First-principles data

Formula & Space group & System & Theory & Remark & Result \\
\hline
AgCuIn$_5$ & I4mm & - & r²SCAN & - & DOS near E$_F$ (about ±0.2 eV) 0.404 states/eV per atom \\
Ge$_3$LiSr$_2$ & Fmmm & - & r2SCAN+SOC & The undoped crystal's own electrons and holes change the coefficient by 10 μV/K or more up to 10²⁰ per cm³ at 300 K, up to 10²¹ at 600 K and up to 10²¹ at 900 K, and the second set's often at heavier doping and lower temperature too. Those values, of which some even have their sign reversed, hang on the overlap, and on giving electrons and holes the same relaxation time. r2SCAN can close a real gap. HSE06 gives these bands no gap & S$_{undoped}$(300 K) with DOS scattering 5 μV K⁻¹; S$_{undoped}$(600 K) with DOS scattering 26 μV K⁻¹; S$_{undoped}$(900 K) with DOS scattering 34 μV K⁻¹ \\
F$_7$LaZr & P2$_1$ & - & r²SCAN & - & vibrational Helmholtz free energy at 50 K 45 meV atom⁻¹; vibrational Helmholtz free energy at 100 K 41 meV atom⁻¹; vibrational Helmholtz free energy at 200 K 25 meV atom⁻¹; vibrational Helmholtz free energy at 298 K 0.0 meV atom⁻¹; vibrational Helmholtz free energy at 600 K -117 meV atom⁻¹; vibrational Helmholtz free energy at 1000 K -331 meV atom⁻¹ \\
andalusite-type Al$_2$GeO$_5$ & - & n-type carriers & r2SCAN+SOC & - & thermoelectric power at 900 K and a carrier density of 1e+18 cm⁻³ -526 μV K⁻¹; thermoelectric power at 900 K and a carrier density of 1e+19 cm⁻³ -330 μV K⁻¹; thermoelectric power at 900 K and a carrier density of 1e+20 cm⁻³ -150 μV K⁻¹ \\